First-principles data

HSE06 predicts that triclinic KC₄N₃ (space group P1̄, no. 2) has a theoretical bandgap of 5.11 eV. r2SCAN predicts that orthorhombic ScZrPt₂ (space group Cmcm, no. 63) has a theoretical fundamental gap including spin–orbit effects of 0.00 eV. r²SCAN with HSE06 band edges gives an In vacancy defect (VIn) in monoclinic Sr₂InTaO₆ (space group P2₁/c, no. 14) a (-3/-2) level relative to the valence band maximum of 1.46 eV and a (-3/-2) level's depth below the conduction band minimum of 4.38 eV. r2SCAN gives tetragonal Ni₉Al₃C (space group P4/mmm, no. 123) an average QTAIM atomic volume of Ni of 12.8 Å^3, an average QTAIM atomic volume of Al of 5.9 Å^3 and an average QTAIM atomic volume of C of 7.3 Å^3. r2SCAN gives Mn on the As site (MnAs) in tetragonal NbAs (space group I4₁md, no. 109) (site fraction 1/18) (remark: doubtful: the moment doesn't fit the electron count, so bands are partly filled on this k-mesh) a net magnetic moment of the simulation cell (spin only) of 3.49 Bohr magnetons and a max. atomic spin moment ms of 3.719 Bohr magnetons. r2SCAN predicts that ZrPdGa2 (space group Cmcm) has a Zr 4d partial density of states at the Fermi level per eV per Zr atom of 1.04, a Pd 4d partial density of states at the Fermi level per eV per Pd atom of 0.30, a Ga 4s partial density of states at the Fermi level per eV per Ga atom of 0.038 and a Ga 4p partial density of states at the Fermi level per eV per Ga atom of 0.18. r2SCAN gives CaSc2GaO (space group P4/mmm) a main component Vzz of the EFG tensor at O of -1.70 ×10²¹ V/m², a η of the EFG at O of 0.00, a magnitude of CQ(O) of 1.05 MHz and a highest O NQR frequency of 0.315 MHz. r2SCAN gives ScZr2Zn5 (space group I4/mmm) a D(EF) of 0.46 per eV per atom. r2SCAN gives tetragonal Au₂AgZn (space group P4/mmm, no. 123) (at 12 gigapascals) an electronic DOS in a window of about ±0.2 eV centered on the Fermi energy of 0.245 states/eV per atom and an avg. Fermi velocity vF of 11.39 10⁵ m/s. optB86b-vdW predicts that monoclinic BiZn(OH)Te₂·5H₂O (space group Cm, no. 8) has a density of 3.63 g/cm3 and a ΔE vs. competing phases of 34 meV atom⁻¹. r²SCAN+rVV10 with HSE06 band edges gives a film of HoTe(100) on GaAs(110) (remark: this method failed a lab check: a barrier's change between two metals on one substrate; 4f levels left out) an electron Schottky barrier of 0.41 eV and a hole Schottky barrier of 0.90 eV. r2SCAN predicts that luzonite-type In₀.₂₅Ga₀.₇₅As has a rate of change of band-gap energy with temperature at room temperature of -0.31 meV/K, an energy gap shift due to zero-point motion of -53 meV, a vibrational correction to the energy gap at room temperature including zero-point motion of -114 meV, an Eg(300 K) − Eg(0 K) of -61 meV and an average electronic dielectric constant of 12.00.